Simulation summary

Zr2Ni2P3 [C2/m] by r2SCAN -> N(EF) 0.36 per eV per atom
MgAl3 [Pm-3m] by r2SCAN -> N(EF) 0.33 per eV per atom